r2SCAN+rVV10 predicts that C15H10CsNO5 (P21) has an electron mass (along a) of 3.2 m_e and an electron mass (along b) of 5.0 m_e.